DFT results

MgZr<sub>4</sub>N<sub>5</sub> [No. 87]
functional: anisotropic Eliashberg theory in r2SCAN
Tc within anisotropic Migdal-Eliashberg theory at the r2SCAN level: 3.2 K

La5AsS4 [I4/mmm]
functional: anisotropic Eliashberg theory in r2SCAN
Tc within anisotropic Migdal-Eliashberg theory at the r2SCAN level: 0.1 K

Zr<sub>4</sub>TiN<sub>5</sub> [No. 87]
functional: anisotropic Eliashberg theory in r2SCAN
Tc within anisotropic Migdal-Eliashberg theory at the r2SCAN level: 15.8 K

V<sub>2</sub>B<sub>2</sub>C [No. 166]
functional: anisotropic Eliashberg theory in r2SCAN
Tc within anisotropic Migdal-Eliashberg theory at the r2SCAN level: 21.8 K